First-principles data

We ran DFT (r2SCAN) on PbCu3O2Se2 (Fmm2) and found that its N(E) within ~0.2 eV of E_F is 0.301 states/eV per atom.
We ran DFT (LDA) on platinum nickel boride (Pt2Ni3B2) (C2/m) (at 4.5 GPa) and found that its N(E) within ~0.2 eV of E_F is 0.476 states/eV per atom.
We ran DFT (r2SCAN) on Rh3Ni5 (I-4m2) and found that its N(E) within ~0.2 eV of E_F is 1.000 states/eV per atom, its spin polarisation near the Fermi level is -49.24 % and its largest atomic spin magnetic moment is 1.009 μ_B.
When palladium niobium sulfide (PdNb2S6) (C2/m) (-2% uniaxial strain along [010]) is calculated with r2SCAN+D3(BJ), the N(E) within ~0.2 eV of E_F is 0.162 states/eV per atom, the strain energy per atom is 4.166 meV/atom and the applied uniaxial stress (σ > 0 for tension) is -3.453 GPa.